DFT results

- Sc₄Pd₂PtZn (R-3m, no. 166): DFT (r2SCAN) elastic constant (C11) 170 GPa, elastic constant (C12) 93.8 GPa, elastic constant (C13) 83.9 GPa, elastic constant (C33) 177 GPa, elastic constant (C44) 30.8 GPa, elastic constant (C14) -10.2 GPa
- Dy2Co(SO4)2(TeO3)2 (P-1): r2SCAN+U elastic constant (C44) 40.5 GPa, elastic constant (C55) 40.8 GPa, elastic constant (C66) 25.7 GPa, elastic constant (C14) 6.6 GPa, elastic constant (C15) -13.3 GPa, elastic constant (C16) 18.5 GPa